[r2SCAN meta-GGA] Pt2CuAu in #12: real part of the dielectric function at 633 nm = -12, imaginary dielectric function ε2(633 nm) = 19
[r2SCAN meta-GGA] Y2MgIr4Ga3 in #115: real part of the dielectric function at 633 nm = 2.6, imaginary dielectric function ε2(633 nm) = 23